Computed values

Formula; Space group; Method; Remark; Total spin moment [μB/formula unit]
ReRu2Si; Fm-3m; PBE; another spin order may be lower; 1.47
Rb2MoCl4Br2; I4/mmm; PBEsol+SOC; another spin order may be lower; 2.00